DFT results

orthorhombic Al2CoBO6 (space group Pnma) was studied in r²SCAN+U, where its density equals 4.23 g/cm³ and its energy above competing phases equals 45 meV/atom.
Within r²SCAN+U, monoclinic Li4Co3MnP4O16 (space group Pm) is found to have an energy above hull of 2 meV/atom and a density of 3.68 g/cm³.
Within hybrid DFT (HSE06), Ca4Ni4Si3Ge (space group R3) (+4.5% biaxial strain in the (0001) plane, other dimensions held) is found to have a density of states within about 0.4 eV of the Fermi level of 0.274 states/eV per atom, an energy relative to the unstrained cell of 39.46 meV/atom and a mean in-plane stress, positive in tension of 6.560 GPa.
monoclinic C3H5N4NaO6 (space group P21/c) was studied in r²SCAN+rVV10, where its bulk modulus equals 21 GPa.
cubic CoMoTi2 (space group Fm-3m) was studied in DFT (r2SCAN), where its colour CIELAB (L*) equals 81, its colour CIELAB (a*) equals -1, its colour CIELAB (b*) equals -2 and its colour CIELAB (C*) equals 2.
orthorhombic TaCr2BiO8 (space group Cmmm) was studied in r²SCAN+U, where its field gradient Vzz (Bi) equals -32.1 ×10²¹ V/m², its field gradient's asymmetry (Bi) equals 0.46, its quadrupole coupling size (Bi) equals 328 MHz, its highest NQR line (Bi) equals 53.7 MHz, its field gradient Vzz (Cr) equals 2.00 ×10²¹ V/m² and its field gradient's asymmetry (Cr) equals 0.33.
Within DFT-PBEsol, Pb2GeS2Se (space group I4/mmm) is found to have a lowest optical phonon at the zone centre (negative if imaginary) of -70.68 cm⁻¹.
The 193Ir Mössbauer spectrum of MgHfIrCu (space group F-43m) was studied in DFT (r2SCAN), where its isomer shift against Ir metal (Ir) equals 1.92 mm/s and its quadrupole splitting (Ir) equals 0.00 mm/s.
monoclinic C6At6 (space group P21/c) was studied in HSE06+D3(BJ), where its calculated smallest direct gap equals 1.372 eV.
Within r²SCAN + spin-orbit coupling, rhombohedral HgMgTe2 (space group R3m) (remark: The undoped crystal's own electrons and holes change the coefficient by 10 μV/K or more up to 10¹⁸ per cm³ at 600 K and up to 10¹⁹ at 900 K, and the second set's often at heavier doping and lower temperature too. Those values, of which some even have their sign reversed, hang on the gap, and on giving electrons and holes the same relaxation time. r2SCAN usually makes a gap too narrow. HSE06 gives these bands a gap of 0.74 eV) is found to have a undoped Seebeck coefficient (a, 300 K) of -411 μV/K, a undoped Seebeck coefficient (a, 600 K) of -246 μV/K, a undoped Seebeck coefficient (a, 900 K) of -174 μV/K, a undoped Seebeck coefficient (c, 300 K) of -663 μV/K, a undoped Seebeck coefficient (c, 600 K) of -325 μV/K and a undoped Seebeck coefficient (c, 900 K) of -214 μV/K.
Mobile holes (h⁺) in orthorhombic Zr2MgO5 (space group Cmcm) was studied in HSE06 + spin-orbit coupling, where its Seebeck coefficient at 600 K (doping 1e+18 per cm³) equals 773 μV/K, its Seebeck coefficient at 600 K (doping 1e+19 per cm³) equals 575 μV/K, its Seebeck coefficient at 600 K (doping 1e+20 per cm³) equals 378 μV/K and its Seebeck coefficient at 600 K (doping 1e+21 per cm³) equals 194 μV/K.
orthorhombic Pd5IrSc6 (space group Cmmm) was studied in DFT (r2SCAN), where its calculated band gap equals 0.00 eV.
Within DFT (r2SCAN), tetragonal AlNi6Co (space group P4/mmm) is found to have an interband ε2 (0.5 eV) of 58, an interband ε2 (0.75 eV) of 87, an interband ε2 (1 eV) of 59, an interband ε2 (1.25 eV) of 47, an interband ε2 (1.5 eV) of 33 and an interband ε2 (2 eV) of 23.
Within DFT (r2SCAN), tetragonal PdHf2 (space group I4/mmm) is found to have a width of hyperbolic range of 0.00 eV and a mean interband ε2 from 800 to 2500 nm of 27.
Within r²SCAN+rVV10, amorphous germanium-antimony-tellurium (40 at.% Ge, 14 at.% Sb and 46 at.% Te) (remark: a learned potential made the glass) is found to have a density of 5.601 g/cm³, a Young's modulus of 28.334 GPa, a mean coordination of 2.967, a mean bond length of 2.726 Å and a formation energy of 0.070 eV/atom.
Within r²SCAN+rVV10, cubic Ge3As4 (space group P-43m) is found to have an energy of formation of -0.01 eV per atom.
rhombohedral BiMn4As2 (space group R-3m) was studied in DFT (r2SCAN), where its volume equals 20.0 Å³ per atom.
Within DFT (r2SCAN), hexagonal In3SrBa5 (space group P63/mcm) is found to have a reflectance (450 nm) of 42 %, a reflectance (550 nm) of 45 %, a reflectance (633 nm) of 52 % and a reflectance (650 nm) of 52 %.
orthorhombic Pr(HPO3)(H2PO2)·2H2O (space group P212121) was studied in hybrid DFT (HSE06) (remark: 4f levels left out), where its calculated least direct gap equals 7.35 eV.
Within r²SCAN+rVV10, a monoclinic Zn3Rb2F8(31-1) slab (space group C2/m) is found to have a surface energy of 0.35 J/m².
Within DFT (r2SCAN), Ba2RhPd (space group P21/m) is found to have a mean Bader charge (Ba) of 1.11 e, a mean Bader charge (Rh) of -1.17 e and a mean Bader charge (Pd) of -1.06 e.
Within r²SCAN+U, Mn2GeO4 (space group Imma) is found to have a shear modulus of 63 GPa and a Young's modulus of 166 GPa.
Within DFT (r2SCAN), trigonal UPtSrO6 (space group P-31c) is found to have an electron mass (in the ab plane) of 36 m_e.
Within r²SCAN+rVV10 with HSE06 band edges, the MoSe2(0001)/BaSe(100) heterointerface is found to have a valence offset (film less substrate) of -0.16 eV and a conduction offset (film less substrate) of -1.43 eV.